DFT results

crystal, space group, functional, absolute entropy at 298.15 K [J/(mol K)]
SiTiN₂, R3̄m, DFT-PBEsol, 45.12